Computed values

Crystal & Symmetry & Case & Method & Remark & Result & experiment \\
\hline
karrooite (MgTi$_2$O$_5$) & - & (001) slab, terminated by a half layer of MgO over O, from the bulk band edges & r²SCAN & - & surface electron affinity 3.08 eV & - \\
Mg2WMoO6 & P21/c & - & r2SCAN+U & - & effective density of valence states at 300 K 1.8e+20 per cm³; distance to the next valence band of its spin 0.00 eV; distance to the valence top of the other spin 2.27 eV & - \\
TiTaO$_4$ & P2$_1$/c, #14 & - & r2SCAN+U and HSE06 & - & highest polar longitudinal frequency 821 cm-1 & - \\
Ca$_8$IrIn$_2$ & C2/m, #12 & - & r²SCAN & - & bulk modulus 30 GPa & - \\
D023 TiAl$_3$ & - & (001) slab, terminated by Al over Ti & r²SCAN & - & work function 4.33 eV & - \\
KInP$_2$O$_7$ & P2$_1$/c, #14 & - & r²SCAN & - & highest phonon frequency 1267 cm-1; highest longitudinal phonon frequency at gamma 1267 cm-1; mean phonon frequency 469 cm-1; Debye temperature of the mean phonon frequency 900 K; widest phonon gap 141 cm-1; zero point energy 87.3 meV/atom & - \\
Mn$_2$Rh$_3$Si & Cmmm, #65 & - & r²SCAN & - & shear modulus 95.8 GPa; Young's modulus 248 GPa; Poisson ratio 0.29; density 9.16 g/cm³; hydrostatic bulk modulus 199 GPa; universal anisotropy index 0.06 & - \\
β-RbNdMo$_2$O$_8$ & - & Nb atom occupying a Mo lattice site & HSE & 4f levels left out & transition level above valence band (+1/-1) 1.64 eV; transition level below conduction band (+1/-1) 3.49 eV & - \\
CuCN2 & Cmcm & - & r²SCAN & - & bulk over shear modulus 2.31; longitudinal sound speed 4.74 km/s; transverse sound speed 2.48 km/s; mean sound speed 2.78 km/s; Debye temperature 372 K; minimum lattice thermal conductivity 1.1 W/(m K) & - \\
Ag$_3$AuSe$_2$ & R32, #155 & - & r²SCAN & - & hole mass (harmonic mean over directions) 0.803 m_e & - \\
MgZnS$_2$ & P3m1, #156 & - & r²SCAN & - & lowest optical phonon at the zone centre (negative if imaginary) 79.55 cm⁻¹; mean lattice thermal conductivity at 300 K 17.38 W/(m K); lattice thermal conductivity across the c axis at 300 K 18.54 W/(m K); lattice thermal conductivity along the c axis at 300 K 15.07 W/(m K); mean lattice thermal conductivity at 300 K with a single isotope of each element 18.16 W/(m K) & - \\
Ba$_2$Ag$_2$S$_2$Se & C2/m, #12 & - & GGA-PBEsol & without LO-TO splitting & highest zone-center phonon 249 cm-1 & - \\
YPb$_3$ & I4/mmm, #139 & - & r²SCAN & - & formation energy -0.34 eV/atom & YPb3 (Pm-3m): formation enthalpy = -112.1 kJ/mol (direct isoperibol calorimetry) \\
Zr$_2$ON$_2$ & I4/mmm, #139 & at 300 K & r²SCAN & - & frequency below which heat is carried in 100 nm grains (50%) 101 cm-1; frequency below which heat is carried in 100 nm grains (90%) 443 cm-1 & - \\
Zr$_3$SeS$_5$ & P31m, #157 & - & HSE06, on the structure from r2SCAN+rVV10, of the electrons alone, at long wavelengths & - & refractive index in HSE06 2.769; birefringence in HSE06 0.775 & - \\
Mg$_3$Zn$_2$Se$_2$Te$_3$ & Imm2, #44 & - & GGA-PBEsol & - & elastic Debye temperature 207.0 K & - \\
MnFe$_{14}$Si & Cmmm, #65 & - & r²SCAN & - & resistivity times mean free path along worst axis 14.3 ×10⁻¹⁶ Ω m²; spin polarisation of current 41 % & - \\
HfPt$_3$Se$_8$ & - & Fe atom occupying a Pt lattice site (site 2 of 2) in a sheet, 1 in 9 & GGA-PBEsol & - & lattice constant a 3.678 Å; lattice constant b 12.28 Å; height between the outermost atoms 3.245 Å; mean distance from the doped site to its 6 nearest neighbours 2.396 Å; change in area per atom -1.757 % & - \\
C$_{22}$H$_{10}$F$_6$ & P2$_1$/c, #14 & - & r2SCAN+rVV10 shifted to the HSE06 gap & - & computed onset above band gap 0.00 eV; onset of direct absorption at 10 per μm 3.15 eV; direct absorption at 589 nm 0.00 per μm; efficiency of an ideal solar cell 0.5 μm thick by direct absorption 2.6 % & - \\
Zn$_5$Se$_4$S & P3m1, #156 & - & r²SCAN & - & powder d 10.2 pm/V; largest d with pump and harmonic polarised alike 21.6 pm/V; Miller ratio 0.076 pm/V & - \\
Cu$_2$CdSiS$_4$ & I-42m, #121 & temperature: 300 & r²SCAN & - & lattice thermal conductivity in its best direction at 300 K by the Boltzmann equation in r2SCAN 4.74 W/(m K); mean lattice thermal conductivity with one isotope of each element at 300 K by the Boltzmann equation in r2SCAN 4.36 W/(m K); share of the heat-carrying phonons' scattering that is by four-phonon collisions at 300 K by the Boltzmann equation in r2SCAN 16.6 %; free path beyond which half of the heat is carried at 300 K by the Boltzmann equation in r2SCAN 128.2 nm; lattice thermal conductivity along a at 300 K by the Boltzmann equation in r2SCAN 4.74 W/(m K); lattice thermal conductivity along b at 300 K by the Boltzmann equation in r2SCAN 4.74 W/(m K) & - \\
C$_4$H$_9$CaCl$_2$N$_3$O$_{11}$ & P-1, #2 & - & r2SCAN+rVV10 & - & field gradient Vzz (Ca) 1.57 ×10²¹ V/m²; field gradient's asymmetry (Ca) 0.16; quadrupole coupling size (Ca) 1.55 MHz; highest NQR line (Ca) 0.332 MHz & - \\
Y$_3$ZrNi$_8$ & R3m, #160 & - & r²SCAN & metallic, and in good metals electrons carry most of the heat & bulk over shear modulus 2.34; longitudinal sound speed 5.31 km/s; transverse sound speed 2.77 km/s; mean sound speed 3.10 km/s; Debye temperature 377 K; minimum lattice thermal conductivity 1.0 W/(m K) & - \\
Pb$_3$TeSe$_2$ & C2/c, #15 & - & r2SCAN+rVV10 & - & mean Bader charge (Pb) 0.88 e; mean Bader charge (Te) -0.77 e; mean Bader charge (Se) -0.94 e & - \\
BaLu$_2$O$_4$ & Pnma, #62 & interstitial Lu & DD-RSH-CAM & further charges may be stable & transition level above valence band (+3/+2) 5.34 eV; transition level below conduction band (+3/+2) 0.72 eV & - \\
Fe$_{13}$Ga$_3$ & Amm2, #38 & - & PBEsol+DMFT at 600 K with a fixed double counting & - & magnetic ions' share of the states at the poorer edge of the gap by DMFT, taken as 0 if there is no gap or a wide band sets it 0.00 %; mean lasting moment of the Fe atoms by DMFT 1.69 μB & - \\
Ca$_2$Bi$_2$O$_7$ & Imma, #74 & (121) slab, terminated by O over O and 2 O and, on the other side, terminated by O over O and Ca$_3$BiO$_2$ & r²SCAN & - & mean surface energy 0.87 J/m²; mean tensile surface stress averaged over directions 0.8 N/m & - \\
ScHf$_2$Al$_2$ & P4/mbm, #127 & - & r²SCAN & - & interband ε2 (3 eV) 11; interband ε2 (5 eV) 8.5 & - \\
CaGeN$_2$(101) [I-42d] covered by WB$_2$(0001) [P6$_3$/mmc] & - & - & r2SCAN+rVV10 & this method failed a lab check: work of separation & work of separation 2.71 J/m² & - \\
In$_{0.125}$Al$_{0.875}$N/GaN interface grown on Al$_{0.0625}$Ga$_{0.9375}$N(0001) & - & - & HSE06+SOC & - & electron barrier from the first layer into the second -0.649 eV; computed first layer's gap 4.35 eV; computed second layer's gap 3.23 eV & - \\
substitutional In on Ge or Si sites at the Si$_{0.5}$Ge$_{0.5}$/Si(110) interface & - & 1.19×10¹⁴ per cm² & r²SCAN & the alloy is an ordered stand-in & energy relative to the main interface site (in place of Si, in the interior of Si) 0.21 eV; energy relative to the main interface site (in place of Si, in the fifth atomic layer of Si) 0.21 eV; energy relative to the main interface site (in place of Si, in the third atomic layer of Si) 0.18 eV; energy relative to the main interface site (in place of Si, in the first atomic layer of Si) 0.10 eV; energy relative to the main interface site (in place of Ge, in the first atomic layer of Si0.5Ge0.5) 0.04 eV; energy relative to the main interface site (in place of Si, in the first atomic layer of Si0.5Ge0.5) 0.06 eV & - \\
Fe$_2$CuGe$_2$ & Pmma, #51 & - & r²SCAN & - & wavelength (dip in reflectance) 700 nm; reflectance (dip in reflectance) 49 % & - \\